With HSE06, we obtain for Sr2Au3Pb (R-3m) a lowest zone-center optical phonon frequency (negative if imaginary) of 34.30 cm⁻¹. With r2SCAN, we obtain for BiP5 (P2_1/m) (remark: has imaginary modes; may be too low, without LO-TO splitting) a maximum phonon wavenumber of 471 cm⁻¹.